{"formula": "SrMgGeO₄", "sg": "Pnma", "xc": "DFT (r2SCAN)", "cell volume [Å³]": 392.3, "number of atoms in the cell": 28, "volume per atom [Å³]": 14.01}
{"formula": "InSn₃", "sg": "I4/mmm", "xc": "MACE-MPA-0 (machine-learned potential)", "remark": "doubtful: it relaxed to a cell whose proportions differ from the given one's by over 8%", "cell volume [Å³]": 220.2, "number of formula units Z": 2}
{"formula": "SnSi₅", "sg": "P3m1", "xc": "DFT (PBE)", "cell volume (Z = 1) [Å³]": 136.6, "volume per atom [Å³]": 22.76}
{"formula": "NaLiSiF6", "sg": "P-31c", "xc": "DFT (PBE)", "cell volume [Å³]": 215.3, "number of formula units Z": 2, "volume per atom [Å³]": 11.96}
{"formula": "InB3O6", "sg": "Pca21", "xc": "DFT (r2SCAN)", "cell volume (40 atoms) [Å³]": 333.6}
{"formula": "Ta₃W₄GeSi₁₃", "sg": "I4mm", "xc": "r2SCAN+rVV10", "cell volume (42 atoms) [Å³]": 583.4, "volume per atom [Å³]": 13.89}
{"formula": "SbSeI", "sg": "F4̄3m", "xc": "DFT (r2SCAN)", "cell volume [Å³]": 1781, "number of formula units Z": 16}
{"formula": "Nb2BCl2", "sg": "P-3m1", "xc": "r2SCAN+rVV10", "cell volume (Z = 1) [Å³]": 85.90}
{"formula": "BaLa2ZnS5", "sg": "I4/mcm", "xc": "PET-MAD-S 1.6 (machine-learned potential)", "cell volume [Å³]": 874.4, "number of atoms in the cell": 36}
{"formula": "Ti₆C₂O", "sg": "P4₂/mnm", "xc": "r2SCAN+D3(BJ)-ATM", "cell volume [Å³]": 227.7, "number of formula units Z": 2}
{"formula": "CsIBr₆", "sg": "C2/m", "xc": "WC", "cell volume (Z = 2) [Å³]": 633.1}
{"formula": "CaLuNi₂Al₄", "sg": "Amm2", "xc": "DFT (r2SCAN)", "cell volume [Å³]": 280.0, "number of atoms in the cell": 16, "volume per atom [Å³]": 17.50}